r2SCAN meta-GGA predicts that NaRa₄Sb₃O₁₂ in Im3̄m has a cell volume per atom of 14.9 Å^3/atom. r²SCAN + SOC predicts that positive charge carriers (holes) in SrAs₂O₆ in P6₃/mcm (remark: The holes are so heavy that they may hop rather than move in bands, which the calculation assumes) has a maximum PF/τ at 300 K of 23 ×10¹⁰ W/(m K² s), a maximum PF/τ at 600 K of 30 ×10¹⁰ W/(m K² s) and a maximum PF/τ at 900 K of 30 ×10¹⁰ W/(m K² s). r2SCAN meta-GGA gives Rh₂ZrGa in Fm3̄m a Ga 4p orbital occupancy per atom of 2.3 and a centroid of the occupied Ga 4p PDOS (EF = 0) of -3.91 eV. HSE06 + SOC gives positive charge carriers (holes) in SiPN₃ in P2₁ a Seebeck coefficient (1e+18 cm⁻³ doping, 900 K) of 798 μV K⁻¹, a Seebeck coefficient (1e+19 cm⁻³ doping, 900 K) of 599 μV K⁻¹, a Seebeck coefficient (1e+20 cm⁻³ doping, 900 K) of 401 μV K⁻¹ and a Seebeck coefficient (1e+21 cm⁻³ doping, 900 K) of 206 μV K⁻¹. r2SCAN meta-GGA predicts that La₃CoSiS₇ in P6₃ has an avg. spin mag. moment per Co (own + induced) of 1.98 Bohr magnetons. r2SCAN meta-GGA predicts that Ni₅AlAs₂ in Immm has a DOS at the Fermi level of 0.69 per eV per atom. r2SCAN meta-GGA predicts that NbW₅ in Cmmm has a cell volume per atom of 16.2 Å^3/atom. mBEEF predicts that CuMnGaS₃ in P1 (two-up, two-down spin sequence) has a magnetization M of 0.00 μB per atom.